DFT results

| formula | space group | case | measured | theory | remark | result |
|---|---|---|---|---|---|---|
| Hf₂In | P6₃/mmc, No. 194 | - | - | r²SCAN | - | plasma frequency 3.93 eV; root-mean-square Fermi velocity 3.58 ×10⁵ m/s; ρ0 × λ 12.1 ×10⁻¹⁶ Ω m²; ħω_p,min 3.01 eV; ωp,max 5.30 eV; ρλ product along the best axis 7.15 ×10⁻¹⁶ Ω m² |
| S₃SnZr | Pnma, No. 62 | H in an interstitial position | - | DD-RSH-CAM | - | (-/+) level relative to the valence band maximum 1.39 eV; (-/+) level's depth below the conduction band minimum 0.25 eV |
| B₇FeNb₃ | Cmcm, No. 63 | - | - | r²SCAN | - | magnetization M 0.00 Bohr magnetons per atom |
| Ti2ZnB2 | Cmmm | - | - | r²SCAN | - | plasma frequency 3.66 eV; root-mean-square Fermi velocity 4.46 ×10⁵ m/s; ρ0 × λ 17.4 ×10⁻¹⁶ Ω m²; ħω_p,min 3.28 eV; ωp,max 3.90 eV; ρλ product along the best axis 15.3 ×10⁻¹⁶ Ω m² |
| F₈MgSrZn₂ | Cmmm, No. 65 | - | - | r²SCAN | - | EFG tensor eigenvalue Vzz for Sr 8.23 ×10²¹ V/m²; quadrupole asymmetry parameter for strontium 0.24; absolute value of the nuclear quadrupole coupling constant of strontium 60.7 MHz; frequency of the uppermost Sr NQR line 10.1 MHz; EFG tensor eigenvalue Vzz for Mg 0.97 ×10²¹ V/m²; quadrupole asymmetry parameter for magnesium 0.51 |
| O₂Rb₂Zn | Ibam, No. 72 | - | - | r²SCAN | - | me* (DOS) 0.35 m_0; effective density of states in the conduction band at 300 K 5.1e+18 cm⁻³; energy offset of the second conduction band from the first 2.85 eV; effective mass (holes) 7.1 m_0; hole DOS mass mdh 14 m_0; valence-band effective DOS at 300 K 1.3e+21 cm⁻³ |
| phenacite-type AsLiO₄Zn | - | - | - | r²SCAN | - | E_form -1.77 eV per atom |
| La₄O₉Sr₃ | R3, No. 146 | - | - | r2SCAN shifted to the HSE06 gap | - | long-wavelength refractive index 1.89; clamped-ion dielectric permittivity ε(∞) 3.59; index of refraction n for 589 nm light 1.93; optical anisotropy Δn in the long-wavelength limit 0.016; birefringence Δn at 589 nm 0.017; V-number 36 |
| (104̄)-oriented Ag₂Ga₅Mg₄ surface | P2/m, No. 10 | - | - | r²SCAN | - | surface energy per unit area 0.80 J/m² |
| As₄Fe | C222₁, No. 20 | - | - | r²SCAN | - | stiffness coefficient c44 56.1 GPa; stiffness coefficient c55 79.0 GPa; stiffness coefficient c66 114 GPa |
| Bi₅Ca₃Pd₆ | Immm, No. 71 | - | - | r²SCAN | - | magnetization M 0.00 Bohr magnetons per atom |
| AlBGaN₃ | Imm2, No. 44 | - | - | GGA-PBEsol | - | arithmetic mean of the Voigt and Reuss shear moduli 145.3 GPa; VRH-averaged elastic modulus E 362.3 GPa; polycrystalline Poisson's ratio ν (Hill average) 0.246; Vickers hardness HV from an empirical formula 21.95 GPa; longitudinal wave velocity of the polycrystalline aggregate 9.733 km s⁻¹ |
| La2FeCuN | P4/mmm | - | - | r²SCAN | - | average partial charge on lanthanum by Bader partitioning 1.37 e; average partial charge on iron by Bader partitioning 0.07 e; average partial charge on copper by Bader partitioning -1.16 e; average partial charge on nitrogen by Bader partitioning -1.66 e |
| AuI₄KO₁₂ | C2, No. 5 | - | - | r²SCAN | - | hull distance 0.0 meV/atom; cohesive energy (E_coh) 2.87 eV per atom; ρ 5.31 g/cm³; SOC-corrected formation energy -0.447 eV per atom |
| CoLa₂Ni₂ | Immm, No. 71 | - | - | r²SCAN | - | partial DOS of La 5d states at EF per eV and La atom 0.74; partial DOS of La 4f states at EF per eV and La atom 0.066; partial DOS of Co 3d states at EF per eV and Co atom 0.41; partial DOS of Ni 3d states at EF per eV and Ni atom 0.39 |
| alpha-N₄Si₃ | - | - | N4Si3 (γ, spinel, Fd-3m): exciton binding energy 0.65 eV (approximate) | the Bethe-Salpeter equation (on r2SCAN's bands) | - | Eb^BSE (lowest singlet exciton) 0.651 eV; ΔEST 133.0 meV; first bright exciton's total oscillator strength 0.14 per nm³; E(first non-dark singlet) − E(S1) 383 meV; energy offset ΔE of the lowest optically bright exciton from the lowest singlet state 451 meV |
| ScPtBi | F-43m | - | - | r2SCAN+SOC | The undoped crystal's own electrons and holes change the coefficient by 10 μV/K or more up to 10¹⁹ per cm³ at 300 K, up to 10²⁰ at 600 K and up to 10²⁰ at 900 K, and the second set's often at heavier doping and lower temperature too. Those values, of which some even have their sign reversed, hang on the gap, and on giving electrons and holes the same relaxation time. HSE06 gives these bands no gap | undoped Seebeck coefficient at 300 K 4 uV/K; undoped Seebeck coefficient at 600 K 1 uV/K; undoped Seebeck coefficient at 900 K -5 uV/K |
| Ba₄O₁₀Sn₃ | I4/mmm, No. 139 | n-type conduction | - | HSE06+SOC | - | thermopower S with 1e+18 carriers/cm³ at 600 K -457 uV/K; thermopower S with 1e+19 carriers/cm³ at 600 K -263 uV/K; thermopower S with 1e+20 carriers/cm³ at 600 K -95 uV/K |
| CaY2ZrO6 | R3 | at 300 K | - | r²SCAN | - | a-axis κph within one 100 nm crystallite 5.3 W m-1 K-1; intragranular κ_lat along the b axis (grain size 100 nm) 5.3 W m-1 K-1; intragranular κ_lat along the c axis (grain size 100 nm) 4.6 W m-1 K-1 |
| O₆Pd₂Pu | P3̄1m, No. 162 | - | - | r²SCAN | - | Pu spin moment magnitude (with SOC) 3.31 μB |
| Mg₇N₆Si | Ibam, No. 72 | - | - | r²SCAN | - | Mg-projected mean phonon frequency 317 1/cm; Si-projected mean phonon frequency 524 1/cm; N-projected mean phonon frequency 509 1/cm |
| Al₃As₂Sb | I4̄m2, No. 119 | (110) in-plane biaxial strain of +2.25% | - | HSE | - | calculated minimum direct energy gap 1.682 eV |
| CdHgMg₂S₄ | I4̄2m, No. 121 | - | - | r2SCAN with HSE06 band edges | - | p-type doping limit above the VBM 0.34 eV; n-type doping limit below the CBM -0.10 eV |
| chalcopyrite AlCuSe₂ | - | interstitial Al, under the most favorable growth conditions for the defect | - | r2SCAN with HSE06 band edges | - | midgap formation energy 3.90 eV |
| F₂Nd₂OSe | P6₃/m, No. 176 | - | - | r²SCAN | - | stiffness coefficient c11 141 GPa; stiffness coefficient c12 56.5 GPa; stiffness coefficient c13 57.3 GPa; stiffness coefficient c33 189 GPa; stiffness coefficient c44 49.3 GPa |
| In₂PPd₈ | Immm, No. 71 | - | - | r²SCAN | - | free-carrier plasma energy without interband screening 4.44 eV; lowest unscreened intraband plasma energy over electric-field directions 3.98 eV; plasmonic quality factor −ε1/ε2 at 633 nm 0.46; solar absorptance at zero transmittance 37 %; T_vis of a 10 nm film 29 %; hyperbolic spectral bandwidth Δ(ħω) 0.00 eV |
| Pd5PtSi | P4/mmm | (201) surface | - | r²SCAN | - | surface energy per unit area 1.69 J/m² |
| AtBrGe | P3m1, No. 156 | - | - | r2SCAN+rVV10 | - | hole effective mass mh* in the (001) plane 1.2 m_0; mh* (∥ c) 1.2 m_0 |
| Cu₂GeSSe₂ | Cm, No. 8 | - | - | HSE | - | density of states within about 0.4 eV of the Fermi energy 0.057 states/eV per atom |
| Sr3CaLi2 | P4/mmm | on the lattice of Sr3CaZn2 | - | r2SCAN+D4 | - | density of states within about 0.2 eV of the Fermi energy 0.993 states/eV per atom |
| Ca2Ir2Sn | Immm | - | - | r²SCAN | - | average partial charge on calcium by Bader partitioning 1.38 e; average partial charge on iridium by Bader partitioning -1.42 e; average partial charge on tin by Bader partitioning 0.09 e |
| C15 Mg₂Nd | - | - | - | r²SCAN | - | average QTAIM atomic volume of Nd 29.9 Å3; average QTAIM atomic volume of Mg 25.9 Å3 |